With PBEsol, we obtain for BeZn₂S₃ (P3m1) (under biaxial strain of +1% in the (101̄0) plane) an electron effective mass m* of 0.21 m₀.

With PW91, we obtain for parascandolaite (potassium trifluoromagnesate) (external pressure of 9 GPa) an electron effective mass m* of 0.52 m₀.

Calculations on half-Heusler ZrCoAs with LDA yield an electron effective mass m* of 2.26 m₀.

With r²SCAN, we obtain for Pb₂La₂O₇ (Fd3̄m) an electron effective mass m* of 0.36 m₀.